[r2SCAN meta-GGA] Ta₂Cr₂CoNi (space group Amm2): energy above the convex hull = 105 meV atom⁻¹, atomization energy per atom = 5.44 eV/atom, density of states at the Fermi level = 0.96 per eV per atom, band-structure Sommerfeld coefficient γ_band = 13.56 mJ/(mol K²), density ρ = 12.23 g/cm3, formation energy per atom including spin-orbit coupling = -0.064 eV/atom